First-principles data

the study of adsorption in HSE06+D4 (starting from r²SCAN's structures) predicts that the (112) surface of Ba-Au-Sn compound BaAu₂Sn₂ (P4/nmm) has a COOH adsorption energy (HSE06+D4) of -1.16 eV, a ΔEad(COOH) − ΔEad(HCOO) from D4-corrected HSE06 of 0.95 eV and a HCOO adsorption energy (HSE06+D4) of -2.10 eV.